Calculations on CaHfSi2O7 (C2) with r²SCAN yield a bulk over shear modulus of 2.20, a longitudinal sound speed of 7.17 km/s, a transverse sound speed of 3.81 km/s, a mean sound speed of 4.26 km/s, a Debye temperature of 549 K and a minimum lattice thermal conductivity of 1.5 W/(m K).

Calculations on Pt2AgIn (P4/mmm) with r²SCAN (remark: metallic, and in good metals electrons carry most of the heat) yield a bulk over shear modulus of 3.00, a longitudinal sound speed of 4.05 km/s, a transverse sound speed of 1.95 km/s, a mean sound speed of 2.19 km/s, a Debye temperature of 255 K and a minimum lattice thermal conductivity of 0.68 W/(m K).

With r2SCAN+rVV10, we obtain for BaPtS6 (P-1) a bulk over shear modulus of 2.35, a longitudinal sound speed of 3.17 km/s, a transverse sound speed of 1.65 km/s, a mean sound speed of 1.85 km/s, a Debye temperature of 179 K and a minimum lattice thermal conductivity of 0.38 W/(m K).

With r²SCAN, we obtain for Sr2PdGa7 (P-4m2) (remark: metallic, and in good metals electrons carry most of the heat) a bulk over shear modulus of 2.77, a longitudinal sound speed of 3.88 km/s, a transverse sound speed of 1.91 km/s, a mean sound speed of 2.15 km/s, a Debye temperature of 234 K and a minimum lattice thermal conductivity of 0.57 W/(m K).